formula	symmetry	functional	volume of the conventional unit cell (Z = 4) [Å³]
FeWCl5	C2/m, #12	r2SCAN+U+rVV10	661.1